{"formula": "Li4Pb3O8", "sg": "R-3m", "xc": "DFT (r2SCAN)", "electron mass (in the ab plane) [m_e]": 0.34, "electron mass (along c) [m_e]": 0.49}
{"formula": "Cs3Ag3As2", "sg": "R-3m", "xc": "r²SCAN+rVV10", "electron mass (in the ab plane) [m_e]": 0.36, "electron mass (along c) [m_e]": 0.70}
{"formula": "Na3Cr3TiS8", "sg": "R-3m", "xc": "DFT (r2SCAN)", "electron mass (in the ab plane) [m_e]": 1.1, "electron mass (along c) [m_e]": 8.3}
{"formula": "Li2(OH)Cl", "sg": "Pnma", "xc": "DFT (r2SCAN)", "electron mass (along c) [m_e]": 0.58, "electron mass (along b) [m_e]": 0.59, "electron mass (along a) [m_e]": 0.60}